Simulation summary

verbeekite (palladium diselenide) / optB88-vdW / density of electronic states g(E) within roughly 0.2 eV on either side of the Fermi level: 0.153 states/eV per atom
Ag2MgGeTe4 in I-42m / r2SCAN+rVV10 / ΔHf: -0.28 eV/atom